DFT results

alpha-WB in I4<sub>1</sub>/amd by GGA-PBEsol -> conventional cell volume 164.1 Å³, number of atoms in the cell 16, volume per atom 10.26 Å³
SnAu<sub>2</sub>MgO<sub>4</sub> in P2/m by HSE06 -> conventional cell volume (8 atoms) 107.4 Å³
AlBNP in Pmm2 by r²SCAN+rVV10 -> conventional cell volume (8 atoms) 130.9 Å³
CuW<sub>2</sub> in P-3m1 by BEEF-vdW -> conventional cell volume (3 atoms) 45.42 Å³
LaDyCu2Si2 in P-3m1 by GGA-PBEsol -> conventional cell volume (6 atoms) 115.7 Å³
Au<sub>3</sub>Pd<sub>2</sub>Gd in Imm2 by r²SCAN -> conventional cell volume 222.7 Å³, number of formula units Z 2
ordered LiCl<sub>0.75</sub>Br<sub>0.25</sub> in C2/m by GGA-PBEsol -> conventional cell volume (16 atoms) 274.0 Å³
rock-salt SrO in Fm-3m by PET-MAD-S 1.6 (machine-learned potential) -> conventional cell volume 137.8 Å³, number of atoms in the cell 8, volume per atom 17.23 Å³